DFT results

alpha-BaZn2As2, arsenic interstitial, in the growth that favours it most; r2SCAN with HSE06 band edges; defect formation energy at mid-gap 2.35 eV
C7H7AgO3S (P21/c); r2SCAN+rVV10; electric field gradient V_zz at Ag -6.09 ×10²¹ V/m²; asymmetry parameter η of the Ag EFG tensor 0.81; electric field gradient V_zz at S -2.13 ×10²¹ V/m²; asymmetry parameter η of the S EFG tensor 0.61; S quadrupolar coupling constant C_Q (absolute value) 3.58 MHz; maximum sulfur nuclear quadrupole resonance (NQR) frequency 1.90 MHz
O8 Te3 Zr1 (Ia-3, no. 206); r2SCAN; stabilisation energy of the self-trapped hole relative to the delocalised hole 0.86 eV; depth of the hole polaron level 2.15 eV
As2 Pt5 (C2/c, no. 15); r2SCAN; Im ε_inter at ħω = 3 eV 15; Im ε_inter at ħω = 5 eV 9.3
Rb2 Sc1 Te4 Y1 (P2/m, no. 10), nitrogen atom occupying a tellurium lattice site, site 2m at 0.24 0 0.7; r2SCAN+rVV10 with HSE06 band edges; (-1/0) CTL above the VBM 0.04 eV; (-1/0) CTL below the CBM 1.72 eV
K3Bi2CrSe6 (C2/m); r2SCAN+rVV10; cell volume per atom 27.8 Å3/atom
orthorhombic La2TiO5 (100)/cubic SiGe (110) junction, lattice match 2; r2SCAN+rVV10 with HSE06 band edges; hole barrier from La2TiO5 into SiGe -4.13 eV; electron barrier from SiGe into La2TiO5 -0.0413 eV
ordered Sr0.5Ca0.5AgZn (P-3m1, no. 164); r2SCAN; electric field gradient V_zz at Sr -3.61 ×10²¹ V/m²; asymmetry parameter η of the Sr EFG tensor 0.00; Sr quadrupolar coupling constant C_Q (absolute value) 26.6 MHz; maximum strontium nuclear quadrupole resonance (NQR) frequency 4.44 MHz; electric field gradient V_zz at Ag 7.17 ×10²¹ V/m²; asymmetry parameter η of the Ag EFG tensor 0.00
schafarzikite-type MgSb2O4, nitrogen atom occupying an oxygen lattice site, site 8g at 0.18 0.68 0.25, in the growth that favours it most; r2SCAN with HSE06 band edges; charge-state +2 formation energy (E_F at the VB maximum) 2.64 eV; charge-state 0 formation energy (E_F at the VB maximum) 2.89 eV; charge-state -1 formation energy (E_F at the VB maximum) 4.24 eV
B1 quicklime, cerium atom occupying a calcium lattice site, in the growth that favours it most; r2SCAN with HSE06 band edges (remark: further charges may be stable); defect formation energy at mid-gap -1.28 eV
In1 Sb1 Se4 (P2/m, no. 10), at 300 K; r2SCAN+rVV10; median heat-carrier speed in the most thermally conductive direction 1.9 km s⁻¹; κ-weighted median phonon lifetime for transport along the most conductive direction 8.9 ps
Au2 Gd2 In3 Ir1 Y1 (Amm2, no. 38); r2SCAN; average Bader volume per Gd atom 18.1 Å3; average Bader volume per Y atom 16.0 Å3; average Bader volume per Ir atom 25.7 Å3; average Bader volume per Au atom 29.8 Å3; average Bader volume per In atom 22.0 Å3